Simulation summary

At the r2SCAN+rVV10 level, Rb2Li2PaS4 in C2/m shows a unit cell volume (18 atoms) of 443.3 Å³. At the rVV10 level, CoC4N2H4F2 in Cmmm (remark: not the ground state) shows a volume of the conventional unit cell of 249.4 Å³ and a number of formula units Z of 2. According to r2SCAN+U, SrRuO4 in No. 88 has a conventional cell volume of 349.9 Å³ and a number of atoms in the cell of 24. At the r2SCAN level, Ta2NbPt3Al6 in No. 65 shows a volume of the conventional unit cell of 371.5 Å³ and a number of atoms in the cell of 24. At the HSEsol level, Zr2Ta2AgAu in No. 99 shows a volume of the conventional unit cell of 112.1 Å³ and a number of formula units Z of 1. According to WC, KNa2BN2 in I4/mmm has a unit cell volume (12 atoms) of 181.9 Å³. At the r2SCAN level, ScZrCoSi2 in No. 12 shows a unit-cell volume of 317.0 Å³ and a number of atoms in the cell of 20. At the r2SCAN level, SrMg4SO4 in C2/m shows a volume of the conventional unit cell of 259.5 Å³ and a number of formula units Z of 2. At the r2SCAN level, TiTaV4 in No. 216 shows a unit cell volume of 356.2 Å³ and a number of formula units Z of 4. According to PBE, InAl3O6 in No. 8 has a unit cell volume (20 atoms) of 221.2 Å³. At the r2SCAN level, MgMnSn in No. 62 shows a unit cell volume of 255.7 Å³ and a number of formula units Z of 4. According to MACE-MPA-0+D3(BJ) (machine-learned potential), HfGeO4 in No. 113 has a volume of the unit cell (12 atoms) of 131.3 Å³ and a volume per atom of 10.94 Å³. At the r2SCAN level, AlB2-type TbB2 shows a conventional cell volume of 36.90 Å³ and a number of atoms in the cell of 3. According to HSE06, Be7ZnSi8As4P12 in P1 has a volume of the unit cell of 558.1 Å³ and a number of atoms in the cell of 32. According to PET-OMat-S (machine-learned potential), cubic Rb2Se has a unit cell volume (12 atoms) of 536.6 Å³. At the WC level, Al4SbAs2P in No. 111 shows a volume of the conventional unit cell of 192.8 Å³ and a number of formula units Z of 1.